Computed values

compound	space group	functional	remark	result
Ag4Au4Al	Cm, #8	PBEsol	-	cell volume V (18 atoms) 298.6 Å³
Sn3SiC4	P-43m	RPBE	-	volume of the conventional unit cell 121.4 Å³; number of formula units Z 1; volume per atom 15.18 Å³
CaAlSiH	P3m1, #156	LDA	-	cell volume 64.79 Å³; number of formula units Z 1; volume per atom 16.20 Å³
BaSr2Ga2	Cmc2_1, #36	r2SCAN+rVV10	-	cell volume (20 atoms) 760.0 Å³; volume per atom 38.00 Å³
polonium (Po)	Pm-3m, #221	HSE06	-	volume of the unit cell 36.16 Å³; number of atoms in the cell 1
Nb3Te	Pm-3n, #223	r2SCAN	-	conventional cell volume (Z = 2) 146.3 Å³; volume per atom 18.29 Å³
La2ScTiO6	P4/mmm, #123	MACE-MPA-0 (machine-learned potential)	-	unit-cell volume (Z = 1) 128.2 Å³
NbCd3	Pm-3m, #221	r2SCAN	-	unit cell volume (Z = 1) 78.11 Å³; volume per atom 19.53 Å³
InGaTe3	R3c, #161	MACE-MPA-0 (machine-learned potential)	-	volume of the conventional unit cell (hexagonal axes, 30 atoms) 916.4 Å³
Y3PdAg	R3	r2SCAN	-	cell volume (hexagonal axes, 45 atoms) 1153 Å³
MoRu	P-6m2, #187	PBE	-	unit cell volume 29.58 Å³; number of formula units Z 1
Ca2Ge2As3P	C2	r2SCANh	-	cell volume V 398.4 Å³; number of formula units Z 2
Ra2SrUO6	P2_1/c, #14	r2SCAN	-	cell volume (20 atoms) 360.8 Å³
MgHg3Se4	Pm-3m	PBEsol	-	unit-cell volume (8 atoms) 178.7 Å³
Ta8CN7	Pm	PET-MAD-S 1.6 (machine-learned potential)	-	unit cell volume (Z = 1) 209.7 Å³; volume per atom 13.11 Å³
Ba2Rh3Sn	R-3m, #166	r2SCAN+rVV10	-	unit cell volume (hexagonal axes) 390.2 Å³; number of formula units Z 3
Cd3Sc3As3SeS2	Cm, #8	SevenNet-l3i5 (machine-learned potential)	-	cell volume (24 atoms) 681.8 Å³
ZrPt2SSe5	P3m1, #156	GFN1-xTB (tight binding)	doubtful: it relaxed to a cell whose proportions differ from the given one's by over 8%	unit cell volume 178.0 Å³; number of formula units Z 1; volume per atom 19.78 Å³
manganese ditelluride (MnTe2)	P-3m1, #164	r2SCAN+rVV10	-	volume of the conventional unit cell (3 atoms) 78.90 Å³
HfTa2NbC4	R3m	PBEsol	-	unit cell volume (hexagonal axes) 269.9 Å³; number of formula units Z 3; volume per atom 11.25 Å³
Mo2SSe2Te	Pm, #6	LDA	-	conventional cell volume (12 atoms) 242.8 Å³
Ti4O7	P-1	r2SCAN	-	volume of the unit cell (22 atoms) 232.1 Å³
hexagonal lutetium manganite	P6_3cm, #185	r2SCAN+U	-	unit cell volume (Z = 6) 358.8 Å³
Li3CaGa2	C2/m, #12	r2SCAN	-	unit cell volume (Z = 4) 463.9 Å³
La6PbBi	Fm-3m, #225	r2SCAN	-	unit cell volume 1045 Å³; number of formula units Z 4
VNiPd	Pmmn, #59	r2SCAN	-	volume of the conventional unit cell (6 atoms) 77.04 Å³
PrLuSe3	Cmcm, #63	vdW-DF2	-	conventional cell volume (20 atoms) 574.0 Å³
sphalerite zinc telluride	-	r2SCAN	-	volume of the conventional unit cell 226.4 Å³; number of formula units Z 4; volume per atom 28.30 Å³
MnCu2Sn	I4/mmm, #139	PBEsol	not the ground state	volume of the unit cell 114.5 Å³; number of formula units Z 2
aluminum monoxycarbide (Al2CO)	P-6m2, #187	r2SCAN	-	conventional cell volume 41.72 Å³; number of formula units Z 1
MnCoAl	P4/nmm, #129	HSE06	doubtful	unit cell volume (Z = 2) 85.57 Å³
rock-salt cadmium selenide	-	AM05	-	unit cell volume 180.0 Å³; number of formula units Z 4